DFT results

| Formula | Space group | Theory | Result |
|---|---|---|---|
| delafossite copper indium oxide | - | DFT-PBEsol | volume of the conventional unit cell (hexagonal axes, 12 atoms) 163.6 Å³ |
| GdWB4 | Pbam | DFT-r2SCAN | volume of the conventional unit cell 257.8 Å³; number of formula units Z 4 |
| RhZn2Ga | P63/mmc | r²SCAN+D3(BJ) | volume of the conventional unit cell (Z = 2) 118.8 Å³ |
| RbPd$_{2}$H$_{2}$ | #139 | DFT-r2SCAN | volume of the conventional unit cell (Z = 2) 170.2 Å³ |
| ZrMn$_{3}$ | #1 | DFT-r2SCAN | volume of the conventional unit cell (12 atoms) 192.4 Å³; volume per atom 16.03 Å³ |
| Ag$_{2}$ScGaSSe$_{3}$ | #1 | DFT (LDA) | volume of the conventional unit cell (8 atoms) 190.8 Å³ |
| MgZrTe$_{3}$ | #62 | r²SCAN+rVV10 | volume of the conventional unit cell 667.0 Å³; number of atoms in the cell 20 |
| zirconium carbosulfide MAX phase | - | DFT-r2SCAN | volume of the conventional unit cell (8 atoms) 124.1 Å³ |
| Ca4SeS5 | Cm | DFT-PBEsol | volume of the conventional unit cell 439.3 Å³; number of formula units Z 2 |
| La$_{2}$Se$_{2}$S | #164 | DFT-r2SCAN | volume of the conventional unit cell (Z = 1) 144.5 Å³ |
| AsTe | #194 | MACE-MPA-0 (machine-learned potential) | volume of the conventional unit cell 103.5 Å³; number of atoms in the cell 4 |
| YAgGe | F-43m | DFT-r2SCAN | volume of the conventional unit cell (Z = 4) 272.5 Å³; volume per atom 22.71 Å³ |
| Hf$_{4}$CrAlN$_{2}$ | #187 | MACE-MPA-0 (machine-learned potential) | volume of the conventional unit cell (Z = 1) 122.6 Å³ |
| BaSrCd$_{2}$O$_{2}$S$_{2}$ | #156 | DFT-PBEsol | volume of the conventional unit cell 176.4 Å³; number of formula units Z 1; volume per atom 22.05 Å³ |
| AlN | P63/mmc | PET-OMat-S (machine-learned potential) | volume of the conventional unit cell (Z = 2) 34.43 Å³ |
| ScTiAu$_{6}$ | #25 | DFT-r2SCAN | volume of the conventional unit cell 139.3 Å³; number of formula units Z 1 |
| B2 MgSc | - | SevenNet-0 (machine-learned potential) | volume of the conventional unit cell 46.70 Å³; number of atoms in the cell 2 |
| TlAu$_{4}$I$_{5}$ | #113 | r²SCAN+rVV10 | volume of the conventional unit cell (Z = 2) 662.0 Å³ |
| HfPtPdZn | #119 | BLYP | volume of the conventional unit cell (Z = 2) 137.3 Å³ |
| TlIn$_{2}$PuCl$_{6}$ | #14 | r²SCAN+U | volume of the conventional unit cell (Z = 2) 653.0 Å³ |
| InGa$_{2}$Al$_{3}$N$_{6}$ | #8 | DFT-PBE | volume of the conventional unit cell (24 atoms) 284.2 Å³ |
| PbSc$_{2}$RuO$_{6}$ | #146 | DFT-PBEsol | volume of the conventional unit cell (hexagonal axes, 30 atoms) 374.2 Å³ |
| MnZnGe | #139 | DFT-r2SCAN | volume of the conventional unit cell (Z = 4) 185.3 Å³ |
| InAl$_{2}$NSb$_{2}$ | #44 | DFT-r2SCAN | volume of the conventional unit cell (12 atoms) 280.9 Å³ |
| BaSi(BO$_{3}$)$_{2}$ | #148 | r²SCAN+rVV10 | volume of the conventional unit cell (hexagonal axes, 30 atoms) 327.6 Å³ |
| Mg$_{8}$InAl$_{15}$Ge$_{8}$N$_{32}$ | #82 | r²SCANh | volume of the conventional unit cell 1421 Å³; number of formula units Z 2 |
| SrO4 | P2/m | rVV10 | volume of the conventional unit cell 74.68 Å³; number of formula units Z 1 |
| MoSi2-type HfPd$_{2}$ | - | DFT-r2SCAN | volume of the conventional unit cell (Z = 2) 101.0 Å³ |
| In6LuScO2 | Fm-3m | DFT-PBEsol | volume of the conventional unit cell (Z = 4) 833.8 Å³; volume per atom 20.85 Å³ |
| LiYPt$_{2}$P$_{2}$ | #164 | DFT-r2SCAN | volume of the conventional unit cell (6 atoms) 96.60 Å³; volume per atom 16.10 Å³ |
| RhIrPt | #129 | DFT-r2SCAN | volume of the conventional unit cell (6 atoms) 86.40 Å³ |
| InGaAl2P3As | Pmm2, #25 | DFT-PBE | volume of the conventional unit cell 182.4 Å³; number of formula units Z 1 |